Simulation summary

We ran MACE-MPA-0 (machine-learned potential) on WIr (space group Pm-3m) and found that its conventional cell volume is 31.11 Å³, its number of formula units Z is 1 and its volume per atom is 15.55 Å³.

When EuOs2P2 (space group I4/mmm) is calculated with r2SCAN, the unit cell volume is 175.6 Å³, the number of atoms in the cell is 10 and the volume per atom is 17.56 Å³.

When V4CoOs3 (space group Im-3m) is calculated with r2SCAN (remark: doubtful), the cell volume V is 212.9 Å³ and the number of atoms in the cell is 16.

When TaVCSe2 (space group P3m1) is calculated with rVV10, the cell volume V (Z = 1) is 83.22 Å³.

We ran PET-OMat-S (machine-learned potential) on Pd2Co3In3 (space group P-62m) and found that its cell volume V is 136.0 Å³ and its number of atoms in the cell is 8.

We ran PBE on Sr2GaNbO6 (space group Fm-3m) and found that its unit-cell volume (Z = 4) is 512.9 Å³.

We ran SCAN0 on ordered In0.75Al0.25As (space group P3m1) and found that its unit cell volume is 210.2 Å³ and its number of atoms in the cell is 8.

When ScHfInGa (space group P4mm) is calculated with r2SCAN, the unit cell volume (4 atoms) is 79.96 Å³.

When Zr2TeS (space group Pmc2_1) is calculated with OFR2, the cell volume is 175.9 Å³, the number of formula units Z is 2 and the volume per atom is 21.99 Å³.

When Ti2InN MAX phase is calculated with r2SCAN, the unit cell volume (Z = 2) is 114.5 Å³.

We ran r²SCAN+rVV10 on low-temperature triclinic iridium ditelluride and found that its cell volume V is 365.2 Å³ and its number of atoms in the cell is 15.

When orthorhombic tridymite (silicon dioxide) (space group C222_1) is calculated with PBEsol, the cell volume V is 366.4 Å³, the number of formula units Z is 8 and the volume per atom is 15.27 Å³.

We ran HISS on potassium hydrogen sulfide (space group P1) and found that its cell volume V is 129.2 Å³ and its number of atoms in the cell is 6.

We ran r²SCAN+rVV10 on BaHPO4·H2O (space group P2_1) and found that its unit-cell volume is 241.8 Å³ and its number of formula units Z is 2.

When GeSiCSn (space group Pmm2) is calculated with PBEsol, the unit cell volume is 145.9 Å³, the number of atoms in the cell is 8 and the volume per atom is 18.24 Å³.

When BaAuGa2Si (space group I4mm) is calculated with PBEsol, the conventional cell volume is 212.9 Å³ and the number of formula units Z is 2.